| Crystal | Space group | System | Method | Remark | Result |
|---|---|---|---|---|---|
| Ca2Fe2O5 | Pbam, no. 55 | - | r²SCAN+U | - | average QTAIM charge of Ca 1.60 e; average QTAIM charge of Fe 1.80 e; average QTAIM charge of O -1.36 e |
| ZnAlF6 | R-3 | - | r²SCAN | - | optical absorption per unit volume of a small spherical particle in water between 400 and 700 nm 7.2 μm²/μm³; optical absorption per unit volume of a small spherical particle in water between 700 and 1350 nm 27 μm²/μm³ |
| Nd2RhSi3 | P6/mmm, no. 191 | - | r²SCAN | - | superconducting gap with the 4f electrons treated as nonmagnetic 0.15 meV; relative variation of the superconducting energy gap with 4f local moments excluded 70 %; superconducting penetration depth λL (4f moments omitted) 80 nm; ξ (no 4f moments) 360 nm; electronic heat capacity coefficient renormalised by electron-phonon coupling 11 mJ/(K² mol of formula units); density of states at the Fermi level for both spins 0.51 per eV per atom |
| Fe6NiGaN2 | Fm-3m, no. 225 | - | r²SCAN | - | Fe local moment 2.35 μ_B; Ni local moment 0.85 μ_B; Ga local moment -0.16 μ_B; N local moment 0.04 μ_B |
| Sr3AlAs3 | Pnma, no. 62 | - | r²SCAN+rVV10 | - | distance between the nearest aluminum and arsenic atoms 2.50 Å; distance between the nearest strontium and arsenic atoms 3.03 Å |
| Y6RhAs2 | P-62m, no. 189 | - | r²SCAN+rVV10 | - | DOS at the Fermi level 0.40 per eV per atom |
| BaSr3O4 | Cmmm | O vacancy, site 4h at 0.26 0 0.5, in the growth that favours it most | r²SCAN with HSE06 band edges | further charges may be stable | E_form at the VBM (q = +2) -4.97 eV; E_form at the VBM (q = +1) -2.54 eV; E_form at the VBM (q = 0) 1.46 eV |
| SrPd4Si2 | P42/mnm | - | r²SCAN | - | magnitude of the Pd quadrupole coupling constant 78.8 MHz; highest Pd NQR frequency 23.4 MHz; silicon electric field gradient (Vzz) 1.36 ×10²¹ V/m²; asymmetry parameter η of the Si EFG tensor 0.15 |
| Cs3Na2PuCl9 | P-3m1, no. 164 | - | r²SCAN+U | - | magnetic moment per atom 0.27 μ_B/atom |
| CS2 | Pbcn, no. 60 | at 0.5 GPa | HSE06+BSE | - | binding energy Eb of the lowest-energy direct exciton 2.333 eV |
| MnAu14Zn | Amm2 | - | r²SCAN | - | Mn 3d partial density of states at the Fermi level per eV per Mn atom 0.33; Au 5d partial density of states at the Fermi level per eV per Au atom 0.087; Zn 3d partial density of states at the Fermi level per eV per Zn atom 0.006 |
| Sc3Ru2Al | P4/mmm, no. 123 | - | r²SCAN | - | average DOS within approximately ±0.4 eV of the Fermi level 0.468 states/eV per atom |
| FeCoCuGe2 | Pmma, no. 51 | - | r²SCAN | metallic, and in good metals electrons carry most of the heat | bulk/shear modulus ratio 1.79; longitudinal speed of sound 5.30 km s⁻¹; sound velocity vT (shear mode) 3.00 km s⁻¹; mean sound velocity vm 3.33 km s⁻¹; Debye temperature (ΘD) 420 K; minimum lattice thermal conductivity κ_min 1.1 W/mK |
| CuAl2AsSe2 | I-4m2, no. 119 | holes | HSE06 + SOC | - | maximum PF/τ at room temperature 11 ×10¹⁰ W/(m K² s); maximum PF/τ at 600 K 34 ×10¹⁰ W/(m K² s); maximum PF/τ at 900 K 58 ×10¹⁰ W/(m K² s) |
| HfMnGe | P-62m | - | r²SCAN | - | cell volume per atom 16.5 Å^3/atom |
| TlNdTe2 | R-3m, no. 166 | - | r²SCAN+rVV10 | - | cell volume per atom 35.9 Å^3/atom |
| Cs2NaMnClF5 | I4mm, no. 107 | - | r²SCAN | doubtful | CBM effective mass 5.57 m₀ |
| CrNi3Cu | C2/c, no. 15 | - | r²SCAN | - | formation enthalpy 0.07 eV atom⁻¹ |
| Ga4SnSb2Se | I-42m, no. 121 | F substitutional on Se (F_{Se}), in the growth that favours it most | r²SCAN+rVV10 with HSE06 band edges | further charges may be stable | E_form at the VBM (q = +1) 1.84 eV; E_form at the VBM (q = -1) 1.94 eV |
| Ti3Sn2O10 | Cmm2 | - | r²SCAN | - | ρ 5.40 g cm⁻³; decomposition energy (negative if stable) 36 meV per atom; cohesive energy per atom 5.97 eV atom⁻¹ |
| (0001)-oriented Bi2SnTe4 surface | R-3m, no. 166 | - | band alignment in G0W0 (on r²SCAN's bands) | - | ionisation energy of the most stable surface (G₀W₀) 5.49 eV; surface electron affinity χ at the G_0W_0 level 4.66 eV |
| HfTa6Mo2 | C2/m, no. 12 | - | r²SCAN | - | colour parameter L* 76; CIE a* 2; b* 1; chroma (C*ab) 3 |
| CaZr2TeO8 | Cmmm, no. 65 | Zr on the Te site (Zr_{Te}) | r²SCAN with HSE06 band edges | further charges may be stable | number of unpaired electrons in the -1 charge state 1; number of unpaired electrons in the -2 charge state 0.00 |
| SmRhGe | Pnma, no. 62 | - | r²SCAN | - | Re(ε) at 633 nm 5.9; ε″(633 nm) 16 |
| Cu2CoTeO6 | I212121, no. 24 | - | r²SCAN+DMFT at 600 K | - | magnetic-ion share of the DMFT DOS at the gap edge where that share is smaller (0 if gapless or if a wide band sets the gap) 0.00 % |
| Ag3RhBr2F6 | C2/m, no. 12 | - | r²SCAN | - | distance between the nearest rhodium and fluorine atoms 1.90 Å; distance between the nearest silver and fluorine atoms 2.49 Å; distance between the nearest silver and bromine atoms 2.56 Å |
| TlAlCl4 | Pnma, no. 62 | electrons | r²SCAN + SOC | - | maximum PF/τ at room temperature 11 ×10¹⁰ W/(m K² s); maximum PF/τ at 600 K 12 ×10¹⁰ W/(m K² s); maximum PF/τ at 900 K 10 ×10¹⁰ W/(m K² s) |
| Sc2Ag3 | I4/mmm, no. 139 | at 2.5 GPa | optB88-vdW | - | average DOS within approximately ±0.2 eV of the Fermi level 0.716 states/eV per atom |
| Na2TlCl3 | Pmc21, no. 26 | - | r²SCAN+rVV10 | - | number of 6s electrons per thallium atom in filled states 1.9; occupied Tl 6s band center relative to the valence band maximum -3.22 eV; number of 6p electrons per thallium atom in filled states 0.8; number of 3p electrons per chlorine atom in filled states 5.6; occupied Cl 3p band center relative to the valence band maximum -1.81 eV |
| Ca3Zn3Al | Cmcm, no. 63 | - | r²SCAN | - | mean atoms-in-molecules (AIM) basin volume for Ca 16.1 Å3; mean atoms-in-molecules (AIM) basin volume for Zn 30.3 Å3; mean atoms-in-molecules (AIM) basin volume for Al 27.1 Å3 |
| BeAl6O10 | P21/c, no. 14 | - | PET-OMat (a learned potential that was trained on PBE), at its own relaxed structure and not DFT's | - | cell volume per atom 8.9 Å^3/atom |
| CdZnSnO4 | P2/m, no. 10 | - | mBJ | - | E_onset (α = 10 μm⁻¹) 4.198 eV; optical reflectivity at a wavelength of 589 nm 9.334 %; n(589 nm) 1.880; absorption index k at 589 nm 0.000; n(193 nm) 1.988; absorption index k at 193 nm 0.395 |